Calculations on a neutral O-site vacancy (VO) (2-fold site) in rhombohedral Ge2O6SnZn (R3) (supercell of 40 atoms) with GGA-PBEsol yield a density of states within about 0.4 eV of the Fermi level of 0.043 states/eV per atom.
With r²SCAN+SOC, we obtain for Fe3Pd (P4/mmm) an orbital moments (spins along [110], Pd) of 0.039 μB.
With r²SCAN, we obtain for cubic Mg2NOSc6 (Fm-3m) a formation energy of -1.13 eV per atom.
Calculations on Sb4Te2Se (R-3m) with Meep, on r²SCAN+D4 yield a wire-grid extinction ratio at 193 nm of 6.2 dB and a wire-grid transmittance at 193 nm of 20 %.
Calculations on trigonal In3Rh2 (P-3m1) with r²SCAN yield a field gradient Vzz (Rh) of -1.35 ×10²¹ V/m² and a field gradient's asymmetry (Rh) of 0.00.
Calculations on interstitial O (O_i) in In40O60 glass (at.%) (avg. over sites) with HSE (remark: this method missed its lab check; a learned potential made the glass; often inside a band) yield a vertical level above valence band (charge +1 to 0) of 2.59 eV and a vertical level below conduction band (charge +1 to 0) of -0.47 eV.
With r²SCAN, we obtain for orthorhombic NSi2V4 (Pbam) a field gradient Vzz (Si) of -4.33 ×10²¹ V/m², a field gradient's asymmetry (Si) of 0.58, a field gradient Vzz (N) of -0.30 ×10²¹ V/m², a field gradient's asymmetry (N) of 0.45, a quadrupole coupling size (N) of 0.146 MHz and a highest NQR line (N) of 0.126 MHz.
With PBE0, we obtain for Ca on Zr's site next to Ca on Zr's site in monoclinic ZrO2 (P21/c) (remark: the host may rearrange around Ca_Zr–Ca_Zr(-1); the host may rearrange around Ca_Zr(0)) a binding energy (positive if they attract) (Ca_Zr(-1) + Ca_Zr(0) → Ca_Zr–Ca_Zr(-1)) of 1.12 eV.
With r²SCAN, we obtain for ZrPdAuGa (F-43m) a volume of 17.3 Å³ per atom.
Calculations on Y on Ba's site in BaGaF5 (P212121) with r²SCAN with HSE06 band edges yield a transition level above valence band (+1/-1) of 6.96 eV and a transition level below conduction band (+1/-1) of 1.58 eV.
With r²SCAN, we obtain for Tb3Ga8 (Immm) a density of 7.86 g/cm³, an energy above competing phases of 16 meV/atom and a states at Fermi level of 0.26 per eV per atom.
Calculations on monoclinic HfO6SnSr2 (P2_1/c) with r²SCAN yield a strongest infrared line of 592 cm-1, a strongest infrared line's intensity of 1073 km/mol, a total infrared intensity of 8930 km/mol and a highest polar longitudinal frequency of 727 cm-1.